Computed values

## MgZn$_{2}$F$_{6}$ [No. 162], negative charge carriers (e⁻)
r2SCAN with spin–orbit coupling results
thermoelectric power (TEP) at 900 K with doping of 1e+18 per cubic centimetre: -548 μV/K
thermoelectric power (TEP) at 900 K with doping of 1e+19 per cubic centimetre: -352 μV/K
thermoelectric power (TEP) at 900 K with doping of 1e+20 per cubic centimetre: -167 μV/K

## In3AsSe3 [Pmn21], holes
HSE06 with spin–orbit coupling results
thermoelectric power (TEP) at 900 K with doping of 1e+18 per cubic centimetre: 621 μV/K
thermoelectric power (TEP) at 900 K with doping of 1e+19 per cubic centimetre: 467 μV/K
thermoelectric power (TEP) at 900 K with doping of 1e+20 per cubic centimetre: 271 μV/K
thermoelectric power (TEP) at 900 K with doping of 1e+21 per cubic centimetre: 98 μV/K

## Ag$_{2}$HgSiTeSe$_{3}$ [No. 8], hole-type charge carriers
r2SCAN with spin–orbit coupling results
remark: The undoped crystal's own electrons and holes change the coefficient by 10 μV/K or more up to 10¹⁹ per cm³ at 600 K and up to 10²⁰ at 900 K, and the second set's often at heavier doping and lower temperature too. Those values, of which some even have their sign reversed, hang on the gap, and on giving electrons and holes the same relaxation time. r2SCAN usually makes a gap too narrow. HSE06 gives these bands a gap of 0.81 eV
thermoelectric power (TEP) at 900 K with doping of 1e+18 per cubic centimetre: -117 μV/K
thermoelectric power (TEP) at 900 K with doping of 1e+19 per cubic centimetre: 42 μV/K
thermoelectric power (TEP) at 900 K with doping of 1e+20 per cubic centimetre: 296 μV/K
thermoelectric power (TEP) at 900 K with doping of 1e+21 per cubic centimetre: 124 μV/K

## LiMg$_{2}$Ga [No. 225], negative charge carriers (e⁻)
r2SCAN with spin–orbit coupling results
remark: The undoped crystal's own electrons and holes change the coefficient by 10 μV/K or more up to 10²¹ per cm³ at 300 K, up to 10²¹ at 600 K and up to 10²¹ at 900 K, and the second set's often at heavier doping and lower temperature too. Those values hang on the overlap, and on giving electrons and holes the same relaxation time. r2SCAN can close a real gap. HSE06 gives these bands no gap
thermoelectric power (TEP) at 900 K with doping of 1e+18 per cubic centimetre: -3 μV/K
thermoelectric power (TEP) at 900 K with doping of 1e+19 per cubic centimetre: -3 μV/K
thermoelectric power (TEP) at 900 K with doping of 1e+20 per cubic centimetre: -4 μV/K
thermoelectric power (TEP) at 900 K with doping of 1e+21 per cubic centimetre: -13 μV/K

## MgHgSi$_{2}$P$_{4}$ [No. 82], hole-type charge carriers
r2SCAN with spin–orbit coupling results
thermoelectric power (TEP) at 900 K with doping of 1e+18 per cubic centimetre: 790 μV/K
thermoelectric power (TEP) at 900 K with doping of 1e+19 per cubic centimetre: 592 μV/K
thermoelectric power (TEP) at 900 K with doping of 1e+20 per cubic centimetre: 393 μV/K
thermoelectric power (TEP) at 900 K with doping of 1e+21 per cubic centimetre: 196 μV/K

## Tl$_{2}$PbMo$_{2}$O$_{8}$ [No. 166], hole-type charge carriers
r2SCAN with spin–orbit coupling results
thermoelectric power (TEP) at 900 K with doping of 1e+18 per cubic centimetre: 818 μV/K
thermoelectric power (TEP) at 900 K with doping of 1e+19 per cubic centimetre: 620 μV/K
thermoelectric power (TEP) at 900 K with doping of 1e+20 per cubic centimetre: 422 μV/K
thermoelectric power (TEP) at 900 K with doping of 1e+21 per cubic centimetre: 222 μV/K

## Ga$_{8}$SbAs$_{7}$ [No. 216], negative charge carriers (e⁻)
r2SCAN with spin–orbit coupling results
remark: The undoped crystal's own electrons and holes change the coefficient by 10 μV/K or more up to 10¹⁸ per cm³ at 900 K, and the second set's often at heavier doping and lower temperature too. Those values hang on the gap, and on giving electrons and holes the same relaxation time. r2SCAN usually makes a gap too narrow. HSE06 gives these bands a gap of 0.83 eV
thermoelectric power (TEP) at 900 K with doping of 1e+18 per cubic centimetre: -216 μV/K
thermoelectric power (TEP) at 900 K with doping of 1e+19 per cubic centimetre: -148 μV/K

## olivine LiMgAsO$_{4}$, hole-type charge carriers
r2SCAN with spin–orbit coupling results
thermoelectric power (TEP) at 900 K with doping of 1e+18 per cubic centimetre: 798 μV/K
thermoelectric power (TEP) at 900 K with doping of 1e+19 per cubic centimetre: 599 μV/K
thermoelectric power (TEP) at 900 K with doping of 1e+20 per cubic centimetre: 402 μV/K
thermoelectric power (TEP) at 900 K with doping of 1e+21 per cubic centimetre: 208 μV/K

## BaAgNbS$_{4}$ [No. 11], negative charge carriers (e⁻)
r2SCAN with spin–orbit coupling results
thermoelectric power (TEP) at 900 K with doping of 1e+18 per cubic centimetre: -812 μV/K
thermoelectric power (TEP) at 900 K with doping of 1e+19 per cubic centimetre: -614 μV/K
thermoelectric power (TEP) at 900 K with doping of 1e+20 per cubic centimetre: -416 μV/K
thermoelectric power (TEP) at 900 K with doping of 1e+21 per cubic centimetre: -218 μV/K

## CaGa$_{2}$O$_{4}$ [No. 40], hole-type charge carriers
r2SCAN with spin–orbit coupling results
thermoelectric power (TEP) at 900 K with doping of 1e+18 per cubic centimetre: 721 μV/K
thermoelectric power (TEP) at 900 K with doping of 1e+19 per cubic centimetre: 523 μV/K
thermoelectric power (TEP) at 900 K with doping of 1e+20 per cubic centimetre: 327 μV/K
thermoelectric power (TEP) at 900 K with doping of 1e+21 per cubic centimetre: 150 μV/K

## SrCaMgSbP [Cmc21], holes
r2SCAN with spin–orbit coupling results
remark: The undoped crystal's own electrons and holes change the coefficient by 10 μV/K or more up to 10¹⁸ per cm³ at 900 K, and the second set's often at heavier doping and lower temperature too. Those values hang on the gap, and on giving electrons and holes the same relaxation time. r2SCAN usually makes a gap too narrow. HSE06 gives these bands a gap of 1.39 eV
thermoelectric power (TEP) at 900 K with doping of 1e+18 per cubic centimetre: 641 μV/K
thermoelectric power (TEP) at 900 K with doping of 1e+19 per cubic centimetre: 453 μV/K
thermoelectric power (TEP) at 900 K with doping of 1e+20 per cubic centimetre: 261 μV/K
thermoelectric power (TEP) at 900 K with doping of 1e+21 per cubic centimetre: 106 μV/K

## pyrite-type SiAs$_{2}$, negative charge carriers (e⁻)
r2SCAN with spin–orbit coupling results
remark: The undoped crystal's own electrons and holes change the coefficient by 10 μV/K or more up to 10²¹ per cm³ at 300 K, up to 10²¹ at 600 K and up to 10²¹ at 900 K, and the second set's often at heavier doping and lower temperature too. Those values, of which some even have their sign reversed, hang on the overlap, and on giving electrons and holes the same relaxation time. r2SCAN can close a real gap. HSE06 gives these bands no gap
thermoelectric power (TEP) at 900 K with doping of 1e+18 per cubic centimetre: 11 μV/K
thermoelectric power (TEP) at 900 K with doping of 1e+19 per cubic centimetre: 11 μV/K
thermoelectric power (TEP) at 900 K with doping of 1e+20 per cubic centimetre: 10 μV/K
thermoelectric power (TEP) at 900 K with doping of 1e+21 per cubic centimetre: 0 μV/K

## Ca3Lu4O9 [R3], electrons
r2SCAN with spin–orbit coupling results
thermoelectric power (TEP) at 900 K with doping of 1e+18 per cubic centimetre: -531 μV/K
thermoelectric power (TEP) at 900 K with doping of 1e+19 per cubic centimetre: -335 μV/K
thermoelectric power (TEP) at 900 K with doping of 1e+20 per cubic centimetre: -154 μV/K

## AsTeSe3 [P21/m], holes
HSE06 with spin–orbit coupling results
thermoelectric power (TEP) at 900 K with doping of 1e+18 per cubic centimetre: 5 μV/K
thermoelectric power (TEP) at 900 K with doping of 1e+19 per cubic centimetre: 5 μV/K
thermoelectric power (TEP) at 900 K with doping of 1e+20 per cubic centimetre: 4 μV/K
thermoelectric power (TEP) at 900 K with doping of 1e+21 per cubic centimetre: -1 μV/K

## Ag2SeO3 [P21/c], electrons
r2SCAN with spin–orbit coupling results
thermoelectric power (TEP) at 900 K with doping of 1e+18 per cubic centimetre: -630 μV/K
thermoelectric power (TEP) at 900 K with doping of 1e+19 per cubic centimetre: -432 μV/K
thermoelectric power (TEP) at 900 K with doping of 1e+20 per cubic centimetre: -240 μV/K
thermoelectric power (TEP) at 900 K with doping of 1e+21 per cubic centimetre: -76 μV/K

## Au4SnP10 [R3m], electrons
HSE06 with spin–orbit coupling results
thermoelectric power (TEP) at 900 K with doping of 1e+18 per cubic centimetre: -14 μV/K
thermoelectric power (TEP) at 900 K with doping of 1e+19 per cubic centimetre: -21 μV/K
thermoelectric power (TEP) at 900 K with doping of 1e+20 per cubic centimetre: -70 μV/K

## HgIn2Se4 [I-4], electrons
r2SCAN with spin–orbit coupling results
thermoelectric power (TEP) at 900 K with doping of 1e+18 per cubic centimetre: -375 μV/K
thermoelectric power (TEP) at 900 K with doping of 1e+19 per cubic centimetre: -193 μV/K
thermoelectric power (TEP) at 900 K with doping of 1e+20 per cubic centimetre: -71 μV/K

## Rb3Er(PO4)2 [P-3m1], holes
r2SCAN with spin–orbit coupling results
remark: The holes are so heavy that they may hop rather than move in bands, which the calculation assumes
thermoelectric power (TEP) at 900 K with doping of 1e+18 per cubic centimetre: 863 μV/K
thermoelectric power (TEP) at 900 K with doping of 1e+19 per cubic centimetre: 665 μV/K
thermoelectric power (TEP) at 900 K with doping of 1e+20 per cubic centimetre: 466 μV/K
thermoelectric power (TEP) at 900 K with doping of 1e+21 per cubic centimetre: 267 μV/K

## NASICON-type RbSn$_{2}$(PO$_{4}$)$_{3}$, hole-type charge carriers
HSE06 with spin–orbit coupling results
remark: The holes are so heavy that they may hop rather than move in bands, which the calculation assumes
thermoelectric power (TEP) at 900 K with doping of 1e+18 per cubic centimetre: 869 μV/K
thermoelectric power (TEP) at 900 K with doping of 1e+19 per cubic centimetre: 671 μV/K
thermoelectric power (TEP) at 900 K with doping of 1e+20 per cubic centimetre: 473 μV/K
thermoelectric power (TEP) at 900 K with doping of 1e+21 per cubic centimetre: 275 μV/K

## Hf$_{2}$ZrNiPd$_{3}$As$_{4}$ [No. 6], negative charge carriers (e⁻)
HSE06 with spin–orbit coupling results
thermoelectric power (TEP) at 900 K with doping of 1e+18 per cubic centimetre: -4 μV/K
thermoelectric power (TEP) at 900 K with doping of 1e+19 per cubic centimetre: -5 μV/K
thermoelectric power (TEP) at 900 K with doping of 1e+20 per cubic centimetre: -10 μV/K
thermoelectric power (TEP) at 900 K with doping of 1e+21 per cubic centimetre: -39 μV/K

## Mg$_{3}$HgSe$_{4}$ [No. 31], hole-type charge carriers
HSE06 with spin–orbit coupling results
thermoelectric power (TEP) at 900 K with doping of 1e+18 per cubic centimetre: 714 μV/K
thermoelectric power (TEP) at 900 K with doping of 1e+19 per cubic centimetre: 516 μV/K
thermoelectric power (TEP) at 900 K with doping of 1e+20 per cubic centimetre: 320 μV/K
thermoelectric power (TEP) at 900 K with doping of 1e+21 per cubic centimetre: 139 μV/K

## MgCdSe$_{2}$ [No. 115], negative charge carriers (e⁻)
r2SCAN with spin–orbit coupling results
thermoelectric power (TEP) at 900 K with doping of 1e+18 per cubic centimetre: -415 μV/K
thermoelectric power (TEP) at 900 K with doping of 1e+19 per cubic centimetre: -225 μV/K
thermoelectric power (TEP) at 900 K with doping of 1e+20 per cubic centimetre: -81 μV/K

## MgOs3B4 [Cmcm], holes
r2SCAN with spin–orbit coupling results
remark: The undoped crystal's own electrons and holes change the coefficient by 10 μV/K or more up to 10²¹ per cm³ at 300 K, up to 10²¹ at 600 K and up to 10²¹ at 900 K, and the second set's often at heavier doping and lower temperature too. Those values, of which some even have their sign reversed, hang on the overlap, and on giving electrons and holes the same relaxation time. r2SCAN can close a real gap. HSE06 gives these bands no gap
thermoelectric power (TEP) at 900 K with doping of 1e+20 per cubic centimetre: 0 μV/K

## half-Heusler HfPdSn, negative charge carriers (e⁻)
r2SCAN with spin–orbit coupling results
remark: The undoped crystal's own electrons and holes change the coefficient by 10 μV/K or more up to 10¹⁹ per cm³ at 600 K and up to 10²⁰ at 900 K, and the second set's often at heavier doping and lower temperature too. Those values hang on the gap, and on giving electrons and holes the same relaxation time. HSE06 gives these bands a gap of 0.57 eV
thermoelectric power (TEP) at 900 K with doping of 1e+18 per cubic centimetre: -46 μV/K
thermoelectric power (TEP) at 900 K with doping of 1e+19 per cubic centimetre: -154 μV/K
thermoelectric power (TEP) at 900 K with doping of 1e+20 per cubic centimetre: -276 μV/K
thermoelectric power (TEP) at 900 K with doping of 1e+21 per cubic centimetre: -120 μV/K